First-principles data

tetragonal LaCo$_2$B$_2$ in No. 139 by CHGNet 0.3.0 (machine-learned potential) => volume of the conventional unit cell 129.7 Å³, number of atoms in the cell 10
cubic HoNiBi in No. 216 by CHGNet 0.3.0 (machine-learned potential) => conventional cell volume 271.1 Å³, number of formula units Z 4
hexagonal Mg$_3$ZnAl$_3$Ge$_2$ in No. 189 by PBEsol => cell volume V 160.8 Å³, number of formula units Z 1
orthorhombic Cd$_2$HgS$_2$Te in No. 44 by HSE06 => conventional cell volume (12 atoms) 342.6 Å³
monoclinic Cs$_5$AuSn$_4$ in No. 4 by r2SCAN => conventional cell volume (20 atoms) 944.2 Å³, volume per atom 47.21 Å³
tetragonal aluminium vanadate in No. 119 by PBE => cell volume (12 atoms) 125.1 Å³, volume per atom 10.43 Å³
hexagonal LaPt$_5$ in No. 191 by r2SCAN => unit cell volume 112.8 Å³, number of atoms in the cell 6, volume per atom 18.80 Å³
orthorhombic Ga$_5$NP$_3$As in No. 44 by GFN1-xTB (tight binding) => unit cell volume (20 atoms) 413.9 Å³
orthorhombic MoIrSi in No. 62 by r2SCAN => unit-cell volume (Z = 4) 170.0 Å³, volume per atom 14.17 Å³
CuPt-ordered AlGaAs$_2$ by HSE06 => unit-cell volume (hexagonal axes) 274.5 Å³, number of formula units Z 3
hexagonal MnWIr$_6$ in No. 187 by HSEsol (remark: not the ground state) => unit-cell volume (Z = 1) 111.1 Å³
hexagonal AlGa$_3$B$_4$N$_4$P$_4$ in No. 187 by PBE+D3(BJ) => cell volume 234.7 Å³, number of atoms in the cell 16
Ba3Hf2TiO9 in P-3m1 by r2SCAN => unit-cell volume 208.9 Å³, number of formula units Z 1
orthorhombic SrCaAgF$_5$ in No. 71 by r2SCAN => conventional cell volume 2326 Å³, number of formula units Z 20, volume per atom 14.54 Å³
rhombohedral Ge$_{13}$Te$_{10}$S$_3$ in No. 146 by r2SCAN+rVV10 => unit-cell volume (hexagonal axes) 2026 Å³, number of formula units Z 3
rhombohedral ZrAu$_4$Zn$_3$ in No. 166 by r2SCAN => cell volume (hexagonal axes) 407.0 Å³, number of formula units Z 3
monoclinic BaAs$_3$ in No. 12 by AM05 => conventional cell volume (16 atoms) 441.7 Å³, volume per atom 27.61 Å³
rhombohedral cadmium(II) chloride in No. 166 by r2SCAN+D3(BJ) => unit cell volume (hexagonal axes) 222.6 Å³, number of formula units Z 3, volume per atom 24.73 Å³
cubic Tl$_2$HgBr$_4$ in No. 227 by r2SCAN+rVV10 => unit cell volume (56 atoms) 2090 Å³
cubic Y$_3$SnC in No. 221 by optB86b-vdW => volume of the conventional unit cell 114.6 Å³, number of atoms in the cell 5
tetragonal LaBiO$_2$Te in No. 107 by r2SCAN => conventional cell volume 213.3 Å³, number of formula units Z 2
hexagonal HfZr$_2$ in No. 191 by r2SCAN+SOC => conventional cell volume 67.85 Å³, number of atoms in the cell 3
monoclinic Ir$_2$Co$_8$NiPt in No. 5 by MACE-MPA-0 (machine-learned potential) => volume of the conventional unit cell (24 atoms) 292.1 Å³
monoclinic HfTi$_2$Sb in No. 11 by PET-MAD-S 1.6 (machine-learned potential) => volume of the unit cell 156.3 Å³, number of formula units Z 2
Sc2ZrAs3 in I4/mmm by PET-OMat-S (machine-learned potential) => volume of the conventional unit cell (Z = 2) 246.5 Å³
tetragonal HgCd$_2$S$_3$ in No. 119 by PBEsol => cell volume V 300.6 Å³, number of formula units Z 2, volume per atom 25.05 Å³
monoclinic Na$_2$Al$_2$SeS$_3$ in No. 5 by HSE06 => volume of the conventional unit cell 376.3 Å³, number of atoms in the cell 16
In2GaAl2P5 in Cm by PBE => unit cell volume (20 atoms) 458.2 Å³, volume per atom 22.91 Å³
skutterudite rhodium triarsenide by rVV10 => unit cell volume (32 atoms) 651.2 Å³
orthorhombic silicon carbide in No. 38 by MACE-MPA-0 (machine-learned potential) => unit cell volume (16 atoms) 175.4 Å³
K3VO4 in Imm2 by PET-OMat-S (machine-learned potential) => volume of the unit cell (16 atoms) 334.1 Å³
Cs2ReBr6 in Fm-3m by PBE => volume of the conventional unit cell 1363 Å³, number of atoms in the cell 36